Simulation summary

Compound, Space group, Case, Method, Frequency below which phonons contribute 50% of κ_L [cm^-1], Frequency below which phonons contribute 90% of κ_L [cm^-1]
sodalite-type Li4Be3(AsO4)3Cl, -, for T = 300 K, r²SCAN, 53, 103
Ba2FeScO5, #11, for T = 300 K, r2SCAN+U, 53, 279
Y3SbO7, #2, for T = 600 K, r²SCAN, 57, 269
BaSeO4, I41/a, at 300 K, r²SCAN, 45, 133
Cs2Ni3S4, P63/mmc, at 300 K, r2SCAN+rVV10, 45, 165
K2PtF6, P-3m1, at 300 K, r²SCAN, 46, 216
MgGaRhO4, P4122, at 600 K, r²SCAN, 66, 124
SrSb2O6, P63/mcm, at 600 K, r²SCAN, 68, 279
SrIn2P2, #194, for T = 600 K, r2SCAN+rVV10, 51, 119
LiBeN, #14, for T = 600 K, r²SCAN, 164, 581
CaFeOSe, Pnma, at 300 K, r²SCAN, 44, 131
AgZn2BO4, #121, for T = 300 K, r²SCAN, 57, 169
GaGeSe, #166, for T = 300 K, r2SCAN+rVV10, 55, 105
MnCoGe, #156, for T = 300 K, r²SCAN, 75, 189
TiSn3O8, #71, for T = 600 K, r²SCAN, 92, 242
Ba6Sc2Al4O15, P2/c, at 300 K, r²SCAN, 41, 316
CaMg2SbN, #123, for T = 600 K, r²SCAN, 93, 268
FeIn2AlO6, #146, for T = 600 K, r2SCAN+U, 69, 135
MoSBr, #216, for T = 300 K, r²SCAN, 52, 89
Ga4As3P, #215, for T = 300 K, r²SCAN, 52, 113
ZnGa2SiAs4, #121, for T = 300 K, r²SCAN, 52, 108
RbTmS2, #166, for T = 300 K, r2SCAN+rVV10, 59, 107
CdBeO2, I-42d, at 300 K, r²SCAN, 56, 319
AsP3, #6, for T = 300 K, r2SCAN+rVV10, 99, 205
Ca3TaN3, Cmcm, at 300 K, r²SCAN, 58, 191
CuBr2 (copper(II) bromide), #12, for T = 300 K, r2SCAN+rVV10, 43, 99
half-Heusler GdNiBi, -, for T = 600 K, r²SCAN, 66, 115
high-temperature monoclinic bismuth phosphate, -, for T = 600 K, r²SCAN, 53, 509
Pr4Si3S12, #161, for T = 300 K, r²SCAN, 41, 123
Ni2HfSnO6, #146, for T = 600 K, r2SCAN+U, 60, 124
CoTiF6, #148, for T = 600 K, r2SCAN+U, 69, 330
Ba2CuO3, #71, for T = 300 K, r²SCAN, 57, 189